{"formula": "4H-silicon carbide", "case": "vanadium substitutional on Si paired with a Be substitutional on Si", "xc": "HSE06 hybrid DFT", "(-1/0) charge transition level above the VBM [eV]": 0.57, "(-1/0) charge transition level below the CBM [eV]": 2.57, "(-2/-1) charge transition level above the VBM [eV]": 1.99, "(-2/-1) charge transition level below the CBM [eV]": 1.15}
{"formula": "baddeleyite-type ZrO₂(001)/Al(001) interface", "xc": "r2SCAN+rVV10 with HSE06 band edges", "electron barrier height [eV]": 0.83, "lab value": "Al on ZrO2: Schottky barrier for electrons 1.6 eV (film, internal photoemission)"}